Simulation summary

- C7H7BrO [P21]: r2SCAN+rVV10 elastic constant (C11) 16.1 GPa, elastic constant (C12) 11.7 GPa, elastic constant (C13) 8.9 GPa, elastic constant (C22) 21.8 GPa, elastic constant (C23) 10.1 GPa, elastic constant (C33) 18.7 GPa
- GaAlSb2 [P-4m2]: r2SCAN+rVV10 elastic constant (C11) 107 GPa, elastic constant (C12) 21.8 GPa, elastic constant (C13) 41.1 GPa, elastic constant (C33) 87.8 GPa, elastic constant (C44) 42.3 GPa, elastic constant (C66) 23.4 GPa
- PdAu6In2 [C2/m]: r2SCAN elastic constant (C44) 44.5 GPa, elastic constant (C55) 20.9 GPa, elastic constant (C66) 29.1 GPa, elastic constant (C15) -2.5 GPa, elastic constant (C25) 5.6 GPa, elastic constant (C35) -8.0 GPa
- YMgZn11 [C2/m]: r2SCAN elastic constant (C11) 125 GPa, elastic constant (C12) 58.3 GPa, elastic constant (C13) 47.6 GPa, elastic constant (C22) 147 GPa, elastic constant (C23) 67.6 GPa, elastic constant (C33) 153 GPa